Q: What does DFT-r2SCAN give for Nb2PtPd3 (Pmm2)?
A: The conventional cell volume (6 atoms) is 93.96 Å³ and the volume per atom is 15.66 Å³.

Q: What does BLYP give for NiAuIn (Imma, no. 74)?
A: The conventional cell volume is 244.5 Å³ and the number of formula units Z is 4.

Task: estimate the DFT-r2SCAN result for MgZn4S4Se (R3m, no. 160).
Answer: conventional cell volume (hexagonal axes) 624.0 Å³ and number of atoms in the cell 30

Task: estimate the DFT-PBE result for ZrSn3O8 (P2, no. 3).
Answer: cell volume (12 atoms) 149.8 Å³

Task: estimate the r2SCAN+rVV10 result for C14H6Br2O2 (P-1).
Answer: conventional cell volume (Z = 2) 545.3 Å³

Task: estimate the DFT-r2SCAN result for Mo7Si3 (P42/mmc).
Answer: volume of the unit cell 579.6 Å³, number of formula units Z 4 and volume per atom 14.49 Å³

Q: What does PET-MAD-S 1.6 (machine-learned potential) give for La3RhAl3Ge2 (P-62m, no. 189)?
A: The volume of the unit cell is 201.4 Å³, the number of formula units Z is 1 and the volume per atom is 22.38 Å³.

Q: What does DFT-r2SCAN give for Fe4Ni2GeSi (P-4m2, no. 115)?
A: The volume of the conventional unit cell is 91.44 Å³ and the number of formula units Z is 1.